Computed values

Within MACE-MPA-0 (machine-learned potential), Rh₃Pb₂Te₂ (space group R3̄m, no. 166) is found to have a unit cell volume (hexagonal axes, 21 atoms) of 471.7 Å³. K₄Na₂PSb (space group P6̄m2, no. 187) was studied in DFT (PBEsol), where its unit cell volume equals 266.0 Å³ and its number of formula units Z equals 1. Within DFT (r2SCAN), WMn₃B₄ (space group Pm, no. 6) is found to have a unit cell volume of 72.48 Å³ and a number of atoms in the cell of 8. Within rev-vdW-DF2, CaAgInSi₂ (space group I4̄m2, no. 119) is found to have a unit cell volume (10 atoms) of 209.3 Å³. InNbO4 (space group P2/c) was studied in DFT (r2SCAN), where its unit cell volume equals 145.1 Å³ and its number of atoms in the cell equals 12. NaCaSb (space group Pnma, no. 62) was studied in DFT (r2SCAN), where its unit cell volume (Z = 4) equals 349.0 Å³. Within DFT (r2SCAN), PtBe₅ (space group F4̄3m, no. 216) is found to have a unit cell volume of 211.7 Å³, a number of formula units Z of 4 and a volume per atom of 8.820 Å³. Rh5Cu (space group P4/mmm) was studied in DFT (r2SCAN), where its unit cell volume (6 atoms) equals 80.42 Å³. Within r2SCAN+rVV10, GeH3BCl5NSi (space group P21/m) is found to have a unit cell volume of 467.5 Å³ and a number of formula units Z of 2. Zr₂Ni₂Au (space group P4/mbm, no. 127) was studied in DFT (PBEsol), where its unit cell volume equals 158.9 Å³ and its number of atoms in the cell equals 10. Within r2SCAN+rVV10, chalcopyrite ZnSnP2 (space group I-42d) is found to have a unit cell volume (Z = 4) of 357.8 Å³ and a volume per atom of 22.36 Å³. Within DFT (PBE), KOs₂O₆ (space group P4/mmm, no. 123) is found to have a unit cell volume of 113.2 Å³ and a number of atoms in the cell of 9. Within HSE12s, Zn₂Si (space group Fm3̄m, no. 225) is found to have a unit cell volume (Z = 4) of 208.3 Å³. MnGeO (space group P1, no. 1) was studied in DFT (r2SCAN), where its unit cell volume (6 atoms) equals 88.74 Å³ and its volume per atom equals 14.79 Å³. LiCa2Ge3 (space group Fmmm) was studied in DFT (PBEsol), where its unit cell volume equals 1038 Å³ and its number of atoms in the cell equals 48. Within DFT (r2SCAN), Tl₃ReO₅ (space group P6₃mc, no. 186) is found to have a unit cell volume of 378.5 Å³ and a number of formula units Z of 2. AgHg₂AlSe₄ (space group I4̄, no. 82) was studied in hybrid DFT (HSE06), where its unit cell volume equals 432.6 Å³, its number of atoms in the cell equals 16 and its volume per atom equals 27.04 Å³. ZrTi4Cu (space group P4/mmm) was studied in DFT (r2SCAN), where its unit cell volume equals 103.4 Å³ and its number of formula units Z equals 1. fcc Cu was studied in GFN1-xTB (tight binding), where its unit cell volume (4 atoms) equals 55.90 Å³ and its volume per atom equals 13.98 Å³. Zr₂Ti₃Al₃ (space group F222, no. 22) was studied in DFT (r2SCAN), where its unit cell volume equals 573.9 Å³, its number of formula units Z equals 4 and its volume per atom equals 17.93 Å³. SnTiO₃ (space group P2₁/m, no. 11) was studied in r2SCAN+rVV10, where its unit cell volume (Z = 2) equals 140.4 Å³. CuBe₂B (space group Fm3̄m, no. 225) was studied in DFT (r2SCAN), where its unit cell volume equals 130.2 Å³ and its number of formula units Z equals 4. Within hybrid DFT (HSE06), AgGaTeSe (space group Cc) is found to have a unit cell volume (16 atoms) of 446.6 Å³ and a volume per atom of 27.91 Å³. Within DFT (r2SCAN), Sr3Au2Al4 (space group C2/m) is found to have a unit cell volume of 470.3 Å³ and a number of atoms in the cell of 18. BeSnPAs (space group Cc) was studied in DFT (r2SCAN), where its unit cell volume equals 336.2 Å³ and its number of formula units Z equals 4. Within DFT (r2SCAN), Y₂ThFe₄Rh₂Ge₂Si₄ (space group I4/mmm, no. 139) is found to have a unit cell volume of 498.0 Å³ and a number of atoms in the cell of 30. Within rev-vdW-DF2, GeBi3SbTe7 (space group P3m1) is found to have a unit cell volume of 394.8 Å³ and a number of formula units Z of 1. Within DFT (r2SCAN), LaYRhGe (space group Amm2) is found to have a unit cell volume of 191.8 Å³ and a number of atoms in the cell of 8. ZrNiCu2As2 (space group P-3m1) was studied in DFT (r2SCAN), where its unit cell volume equals 87.42 Å³, its number of atoms in the cell equals 6 and its volume per atom equals 14.57 Å³. Fr₂NpI₆ (space group Fm3̄m, no. 225) was studied in r2SCAN+U, where its unit cell volume (36 atoms) equals 1773 Å³ and its volume per atom equals 49.26 Å³. Within DFT (PBE), NaLaNi₂O₄ (space group Amm2, no. 38) is found to have a unit cell volume of 215.2 Å³ and a number of formula units Z of 2. PtBiTe (space group Pmn2₁, no. 31) was studied in MACE-MPA-0 (machine-learned potential), where its unit cell volume equals 161.4 Å³ and its number of atoms in the cell equals 6.